Simulation summary

RbH₂I₃O₉ in P1
functional: r2SCAN
spontaneous polarization Ps: 8.1 μC cm⁻²
ferroelectric switching barrier (upper bound): 7.5 meV/atom
upper limit on the depth of the polar energy well: 7.5 meV/atom
ideal polarisation reversal field (upper limit): 15.1 MV/cm
energy difference ΔE (non-polar reference minus polar structure): 7.5 meV/atom

Ba₄Bi₂O in I4mm
functional: r2SCAN+rVV10
spontaneous polarization Ps: 9.3 μC cm⁻²
ferroelectric switching barrier (upper bound): 4.4 meV/atom
upper limit on the depth of the polar energy well: 4.4 meV/atom
ideal polarisation reversal field (upper limit): 3.1 MV/cm
energy difference ΔE (non-polar reference minus polar structure): 4.4 meV/atom